DFT results

Sc4GaCSb [Cmcm]
functional: DFT (r2SCAN)
electric field gradient V_zz at Ga: -2.35 ×10²¹ V/m²
quadrupole asymmetry parameter for gallium: 0.07
abs(C_Q) for Ga: 9.71 MHz
maximum gallium nuclear quadrupole resonance (NQR) frequency: 4.86 MHz
electric field gradient V_zz at C: 0.82 ×10²¹ V/m²
quadrupole asymmetry parameter for carbon: 0.12

ZrTaW [Imma]
functional: DFT (r2SCAN)
B_0: 189 GPa